| Crystal | Space group | Method | Result |
|---|---|---|---|
| Na₃CrNp₂S₆ | C2/m | r2SCAN meta-GGA | sizes of spin moments (with spin-orbit coupling, Cr) 3.10 μB; sizes of spin moments (with spin-orbit coupling, Np) 3.42 μB; net spin moment (with spin-orbit coupling) 10.75 μB per formula unit |
| Tl2Mn(SeO4)2·6H2O | P21/c | r2SCAN+U | sizes of spin moments (with spin-orbit coupling, Mn) 4.27 μB; net spin moment (with spin-orbit coupling) 5.00 μB per formula unit |
| Fe₃Sn | I4/mmm | r2SCAN meta-GGA | sizes of spin moments (with spin-orbit coupling, Fe) 2.77 μB; net spin moment (with spin-orbit coupling) 7.89 μB per formula unit |
| Y₄CoPt | C2/c | r2SCAN meta-GGA | sizes of spin moments (with spin-orbit coupling, Y) 0.15 μB; sizes of spin moments (with spin-orbit coupling, Co) 1.14 μB |
| K₃Bi₃MnSe₈ | R-3m | r2SCAN+rVV10 | sizes of spin moments (with spin-orbit coupling, Mn) 3.34 μB |
| Cr5Te2Se6 | C2/m | r2SCAN meta-GGA | sizes of spin moments (with spin-orbit coupling, Te) 0.22 μB; sizes of spin moments (with spin-orbit coupling, Se) 0.17 μB; net spin moment (with spin-orbit coupling) 14.32 μB per formula unit |
| PuHO | P4/nmm | r2SCAN meta-GGA | sizes of spin moments (with spin-orbit coupling, Pu) 4.09 μB |
| Ra₂ScCmO₆ | Fm-3m | r2SCAN meta-GGA | sizes of spin moments (with spin-orbit coupling, Cm) 4.79 μB; net spin moment (with spin-orbit coupling) 4.84 μB per formula unit |
| Y2Co2Sn | Cmmm | r2SCAN meta-GGA | sizes of spin moments (with spin-orbit coupling, Co) 1.62 μB |
| TlAg₂TcBr₈ | P-1 | r2SCAN+rVV10 | sizes of spin moments (with spin-orbit coupling, Tc) 1.95 μB |
| PuHfF₇ | P2₁ | r2SCAN+U | sizes of spin moments (with spin-orbit coupling, Pu) 4.24 μB; net spin moment (with spin-orbit coupling) 4.85 μB per formula unit |
| CsTlCo₂Cl₈ | P-1 | r2SCAN+U+rVV10 | sizes of spin moments (with spin-orbit coupling, Co) 2.84 μB; sizes of spin moments (with spin-orbit coupling, Cl) 0.17 μB |
| NaScPuBr₆ | P-31c | r2SCAN+rVV10 | sizes of spin moments (with spin-orbit coupling, Sc) 0.29 μB; sizes of spin moments (with spin-orbit coupling, Pu) 5.08 μB; net spin moment (with spin-orbit coupling) 5.86 μB per formula unit |
| Sr₂Ag₃US₆ | C2/m | r2SCAN meta-GGA | sizes of spin moments (with spin-orbit coupling, U) 1.12 μB |
| Sc₄BiSbN | Cmcm | r2SCAN meta-GGA | sizes of spin moments (with spin-orbit coupling, Sc) 0.13 μB; net spin moment (with spin-orbit coupling) 1.08 μB per formula unit |
| CaTiSb₃ | Pbcm | r2SCAN+rVV10 | sizes of spin moments (with spin-orbit coupling, Ti) 0.15 μB; net spin moment (with spin-orbit coupling) 0.22 μB per formula unit |
| Na₂PaNpN₄ | P2/m | r2SCAN meta-GGA | sizes of spin moments (with spin-orbit coupling, Np) 1.73 μB |
| Rb₂CoTe₂ | Ibam | r2SCAN+rVV10 | sizes of spin moments (with spin-orbit coupling, Co) 2.28 μB |
| Cs2TlUBr6 | Pmmn | r2SCAN+U | sizes of spin moments (with spin-orbit coupling, U) 2.66 μB; net spin moment (with spin-orbit coupling) 2.90 μB per formula unit |
| YHfCo2 | P4/mmm | r2SCAN meta-GGA | sizes of spin moments (with spin-orbit coupling, Y) 0.22 μB; sizes of spin moments (with spin-orbit coupling, Hf) 0.27 μB; sizes of spin moments (with spin-orbit coupling, Co) 1.29 μB; net spin moment (with spin-orbit coupling) 1.32 μB per formula unit |
| K₄Ce₃ThSe₈ | R-3m | r2SCAN+rVV10 | sizes of spin moments (with spin-orbit coupling, Ce) 1.10 μB; net spin moment (with spin-orbit coupling) 3.83 μB per formula unit |
| K2PaWO6 | Fm-3m | r2SCAN meta-GGA | sizes of spin moments (with spin-orbit coupling, Pa) 0.14 μB; sizes of spin moments (with spin-orbit coupling, W) 0.34 μB; net spin moment (with spin-orbit coupling) 0.92 μB per formula unit |
| Tl2MnBrCl3 | Immm | r2SCAN+U+rVV10 | sizes of spin moments (with spin-orbit coupling, Mn) 4.41 μB |
| K₃Y₂PuO₆ | C2/m | r2SCAN meta-GGA | sizes of spin moments (with spin-orbit coupling, Pu) 4.20 μB |